According to LDA, CsH2P (space group Cm, no. 8) has a transverse elastic wave velocity in the polycrystal of 1.819 km s⁻¹ and a Debye temperature from elastic constants of 222.3 K.